Simulation summary

Q: What does r2SCAN+rVV10 give for PdCr<sub>3</sub>Te<sub>8</sub> in R-3m?
A: The E_above_hull is 43 meV atom⁻¹, the E<sub>coh</sub> per atom is 3.31 eV atom⁻¹, the Fermi-level density of states is 0.39 per eV per atom, the γ<sub>bare</sub> is 11.0 mJ/(mol K²), the calculated density is 6.68 g cm⁻³ and the ΔH<sub>f</sub> (incl. SOC) is -0.336 eV atom⁻¹.

Task: estimate the DFT (r2SCAN) result for Sc<sub>4</sub>IrPd<sub>3</sub> in P4/mmm.
Answer: E_above_hull 11 meV atom⁻¹, E<sub>coh</sub> per atom 5.41 eV atom⁻¹, Fermi-level density of states 0.56 per eV per atom, γ<sub>bare</sub> 10.64 mJ/(mol K²), calculated density 8.19 g cm⁻³ and ΔH<sub>f</sub> (incl. SOC) -0.957 eV atom⁻¹